When Mg2Cu4Al3 intermetallic (Cmce) is calculated with r2SCAN, the interband ε2 (0.5 eV) is 108, the interband ε2 (0.75 eV) is 68, the interband ε2 (1 eV) is 38, the interband ε2 (1.25 eV) is 26, the interband ε2 (1.5 eV) is 22 and the interband ε2 (2 eV) is 13.